Calculated properties

r2SCAN+rVV10 run on Ba2TiO4(001) on a ZnSb(001) substrate finished: work of separation W_sep = 0.634 J/m2, closest atomic contact across the interface = 1.94 Å, interface dipole = -1.78 eV